Computed values

rev-vdW-DF2 predicts that 1T-titanium(IV) selenide has a unit cell volume of 64.35 Å³, a number of formula units Z of 1 and a volume per atom of 21.45 Å³.
HSEsol gives Ba2SrWO6 (C2) a unit cell volume of 401.2 Å³, a number of atoms in the cell of 20 and a volume per atom of 20.06 Å³.